First-principles data

With r2SCAN + spin-orbit coupling, we obtain for I1 O6 Pa1 [#148] a r2SCAN band gap with spin-orbit coupling of 2.82 eV.